Simulation summary

crystal; symmetry; theory; result
hexagonal Ba4Sb2O9; P6_3/m, no. 176; r2SCAN; "conventional cell volume (Z = 2) 531.9 Å³; volume per atom 17.73 Å³"
orthorhombic Co3Si; Cmcm, no. 63; CHGNet 0.3.0 (machine-learned potential); "unit cell volume (Z = 4) 172.6 Å³; volume per atom 10.79 Å³"
Y2CdS4 thiospinel; -; PET-OMAD-S (machine-learned potential); "conventional cell volume 1380 Å³; number of atoms in the cell 56"
cubic TiCoCuIn; F-43m, no. 216; AM05; "unit cell volume (16 atoms) 224.4 Å³; volume per atom 14.03 Å³"
rhombohedral K5Bi6Te12; R-3m, no. 166; r2SCAN+rVV10; "unit-cell volume (hexagonal axes, Z = 3) 2488 Å³; volume per atom 36.06 Å³"
tetragonal RuPtCuAl3; I4/mmm, no. 139; PBEsol; "unit cell volume 319.4 Å³; number of formula units Z 4"
BaHgS2; Pmc21; r2SCAN+rVV10; unit-cell volume (Z = 4) 444.5 Å³
TaNb2VN4; Pmm2; HSE06; "conventional cell volume 80.99 Å³; number of atoms in the cell 8; volume per atom 10.12 Å³"
Cs2HgCl4; Pnma; r2SCAN+D4; "cell volume V 1000 Å³; number of formula units Z 4"
hexagonal Laves phase ZrAl2; -; r2SCAN; "conventional cell volume 211.0 Å³; number of atoms in the cell 12; volume per atom 17.58 Å³"
monoclinic La2Y2Co; C2/m, no. 12; r2SCAN; "unit cell volume (Z = 4) 618.2 Å³; volume per atom 30.91 Å³"
CsCl-type CaTl; Pm-3m; r2SCAN; cell volume V (Z = 1) 57.36 Å³